Calculated properties

Crystal  Space group  Case  Functional  B_0 [GPa]
WAl  Cmmm  -  DFT-PBEsol  209
NiVSe  Pnma  no spin  DFT-PBE  144